Computed values

With r2SCAN, we obtain for Fe2CoP [I-4] a convex hull distance ΔE_hull of 70 meV per atom, a cohesion energy of 4.63 eV/atom, a total DOS at the Fermi energy of 0.62 per eV per atom, an unrenormalised electronic heat capacity coefficient of 5.88 mJ/(mol K²) and a ρ of 7.49 g/cm³.
Calculations on Rb4PtO4 [I4/m] with r2SCAN yield a convex hull distance ΔE_hull of 9 meV per atom, a cohesion energy of 3.44 eV/atom, a total DOS at the Fermi energy of 0.47 per eV per atom, an unrenormalised electronic heat capacity coefficient of 9.90 mJ/(mol K²), a ρ of 5.36 g/cm³ and a formation energy E_f calculated with spin–orbit coupling (SOC) of -1.224 eV/atom.
Calculations on YCo3Al2 [P6/mmm] with r2SCAN yield a convex hull distance ΔE_hull of 50 meV per atom, a cohesion energy of 4.60 eV/atom, a total DOS at the Fermi energy of 0.53 per eV per atom, an unrenormalised electronic heat capacity coefficient of 7.44 mJ/(mol K²) and a ρ of 5.94 g/cm³.
With PBEsol+DMFT, we obtain for RuCo3Ag [R3m] an electronic specific heat coefficient of 60.10 mJ/(mol K²).